Computed values

r2SCAN gives CoRh2Zn in P4/mmm a largest atomic moment of 2.45 μB, a magnetisation of 0.85 T, a size of the spin polarisation at Fermi level of 75 % and a lead of parallel spins over the best other order of 64 meV per magnetic atom.